Computed values

[r2SCAN] crystalline MgTa–a-ZrO2 interface, with 2 interfacial O atoms per nm² (remark: a learned potential made the glass): work function of the parted electrode = 3.772 eV, unrelaxed work of separation = 3.545 J/m²
[r2SCAN] Ta3Pb on amorphous Al2O3 (remark: a learned potential made the glass): work function of the parted electrode = 4.261 eV, unrelaxed work of separation = 0.594 J/m²